DFT results

Task: estimate the r²SCAN+rVV10 result for AgIn₃P₂Se₂ (P4̄m2).
Answer: constant-volume heat capacity (Cv, 50 K) 75.2 J/(mol K), constant-volume heat capacity (Cv, 100 K) 128.0 J/(mol K), constant-volume heat capacity (Cv, 200 K) 172.0 J/(mol K), constant-volume heat capacity (Cv, 298 K) 186.4 J/(mol K), constant-volume heat capacity (Cv, 600 K) 196.0 J/(mol K) and constant-volume heat capacity (Cv, 1000 K) 198.4 J/(mol K)

Q: What does DFT (r2SCAN) give for CaCuN (P4₂/mmc)?
A: The lattice vibrational entropy at 50 K is 5.1 J/(mol K), the lattice vibrational entropy at 100 K is 20.7 J/(mol K), the lattice vibrational entropy at 200 K is 52.2 J/(mol K), the lattice vibrational entropy at 298 K is 76.2 J/(mol K), the lattice vibrational entropy at 600 K is 123.6 J/(mol K) and the lattice vibrational entropy at 1000 K is 160.5 J/(mol K).